DFT results

We ran r2SCAN on Zr4RhGe in I422, No. 97 and found that its unit cell volume (Z = 2) is 237.7 Å³ and its volume per atom is 19.81 Å³.

When La2AgSb2O in C2/m, No. 12 is calculated with SevenNet-0 (machine-learned potential), the unit cell volume is 632.3 Å³ and the number of atoms in the cell is 24.

We ran r2SCAN+rVV10 on yttrium metaborate in Ibam, No. 72 and found that its unit cell volume (Z = 4) is 388.4 Å³ and its volume per atom is 9.710 Å³.

When CoRh3As4 in Pm, No. 6 is calculated with optB88-vdW, the unit cell volume is 126.3 Å³ and the number of formula units Z is 1.

We ran r2SCAN on HfZr3O8 in C222, No. 21 and found that its unit cell volume is 341.8 Å³, its number of formula units Z is 2 and its volume per atom is 14.24 Å³.

We ran PBEsol on MgAg2GeS4 in P-42m, No. 111 and found that its unit cell volume is 174.1 Å³, its number of atoms in the cell is 8 and its volume per atom is 21.76 Å³.

We ran r2SCAN on Sc2MoN4 in Pnma, No. 62 and found that its unit cell volume is 362.9 Å³ and its number of atoms in the cell is 28.

We ran LDA on LaIrSi3 in I4mm and found that its unit cell volume is 175.2 Å³ and its number of formula units Z is 2.